First-principles data

Task: estimate the r2SCAN result for tetragonal Pt₂CeGeSi (P4/nmm, #129).
Answer: mean Bader charge (Ce) 1.64 e, mean Bader charge (Pt) -1.39 e, mean Bader charge (Ge) 0.25 e and mean Bader charge (Si) 0.88 e

Q: What does r²SCAN+rVV10 give for triclinic C₁₆H₁₈N₂O₃S (P-1, #2)?
A: The mean Bader charge (C) is 0.25 e, the mean Bader charge (H) is 0.05 e, the mean Bader charge (O) is -1.19 e, the mean Bader charge (N) is -0.82 e and the mean Bader charge (S) is 0.18 e.

Q: What does r²SCAN+rVV10 give for Tl5OCl2F (Cmc21)?
A: The mean Bader charge (Tl) is 0.67 e, the mean Bader charge (O) is -1.18 e, the mean Bader charge (Cl) is -0.71 e and the mean Bader charge (F) is -0.78 e.

Task: estimate the r2SCAN result for monoclinic Ga₂Na₇P₅ (P2₁/m, #11).
Answer: mean Bader charge (Na) 0.81 e, mean Bader charge (Ga) 0.73 e and mean Bader charge (P) -1.43 e

Task: estimate the r2SCAN result for tetragonal PdSrLi (P4/nmm, #129).
Answer: mean Bader charge (Li) 0.85 e, mean Bader charge (Sr) 1.23 e and mean Bader charge (Pd) -2.08 e

Q: What does r2SCAN give for monoclinic Ga₂Zn₄Zr₃ (C2/m, #12)?
A: The mean Bader charge (Zr) is 1.36 e, the mean Bader charge (Zn) is -0.59 e and the mean Bader charge (Ga) is -0.85 e.

Task: estimate the r2SCAN result for Y3Pd2In2 (Cmmm).
Answer: mean Bader charge (Y) 1.60 e, mean Bader charge (Pd) -1.26 e and mean Bader charge (In) -1.13 e

Task: estimate the r²SCAN+rVV10 result for triclinic C₅H₈ClN₅O₆ (P-1, #2).
Answer: mean Bader charge (C) 1.24 e, mean Bader charge (H) 0.48 e, mean Bader charge (O) -1.12 e, mean Bader charge (N) -1.33 e and mean Bader charge (Cl) 3.32 e

Q: What does r2SCAN give for tetragonal Fe₂ZrSc (P4/mmm, #123)?
A: The mean Bader charge (Sc) is 1.40 e, the mean Bader charge (Zr) is 1.15 e and the mean Bader charge (Fe) is -1.28 e.

Q: What does r²SCAN+rVV10 give for orthorhombic SnNa₂K₃P₃ (Cmce, #64)?
A: The mean Bader charge (K) is 0.76 e, the mean Bader charge (Na) is 0.79 e, the mean Bader charge (Sn) is 0.81 e and the mean Bader charge (P) is -1.56 e.

Task: estimate the r2SCAN result for orthorhombic Al₂YN₃ (Cmc2₁, #36).
Answer: mean Bader charge (Y) 2.03 e, mean Bader charge (Al) 2.48 e and mean Bader charge (N) -2.33 e

Task: estimate the r²SCAN+rVV10 result for monoclinic LaNaI₄ (P2/m, #10).
Answer: mean Bader charge (Na) 0.86 e, mean Bader charge (La) 1.88 e and mean Bader charge (I) -0.69 e